Within r²SCAN, tetragonal Ag₂CrO₄ [I4̄2m] is found to have a mean Bader basin volume (Ag) of 21.6 Å³, a mean Bader basin volume (Cr) of 7.2 Å³ and a mean Bader basin volume (O) of 15.8 Å³.

hexagonal Mg₆MnAs₂ [P6̄2m] was studied in GGA-PBEsol, where its density of states within about 0.2 eV of the Fermi level equals 0.601 states/eV per atom, its spin polarisation near the Fermi level equals -50.04 % and its largest spin moment on one atom equals 3.399 μB.

Within GGA-PBEsol, Ni substituting for Ir in IrPt3 [Pm-3m] (1 in 8) is found to have a substitution energy of -0.46 eV.

Within r²SCAN, tetragonal CaPd₂Si₂ [P4/nmm] is found to have a nearest neighbours (Pd–Si) of 2.45 Å and a nearest neighbours (Ca–Pd) of 3.17 Å.

Within r²SCAN+rVV10 with HSE06 band edges, tetragonal CuInSe₂(110) contacted by bcc V(110) (remark: this method failed a lab check: a barrier's change between two metals on one substrate) is found to have an electron barrier of -0.468 eV and a hole barrier of 1.21 eV.

orthorhombic KCu₂NbSe₄ [Ama2] was studied in r²SCAN, where its bulk modulus equals 23 GPa.

a NiAs-type RhTe(101̄0)/trirutile Bi₂MgO₆(110) stack was studied in r²SCAN+rVV10 (remark: this method failed a lab check: work of separation), where its work of separation equals 1.35 J/m².

Within r²SCAN shifted to the HSE06 gap, rhombohedral Cs₂Ti(BO₃)₂ [R3̄m] is found to have a refractive index at 589 nm (across c) of 1.89 and a refractive index at 589 nm (along c) of 1.77.